Calculated properties

According to HSE06 with spin-orbit coupling, Na2HgSn (Cmcm) has an energy gap Eg from HSE06 with spin-orbit interaction of 0.00 eV and a signed inversion gap at the HSE06 level (positive if normal, negative if inverted) of -0.45 eV.
According to HSE06 with spin-orbit coupling, Sb1 Sn2 (R-3m) has an energy gap Eg from HSE06 with spin-orbit interaction of 0.00 eV and a topological energy gap from the HSE06 hybrid functional of 0.00 eV.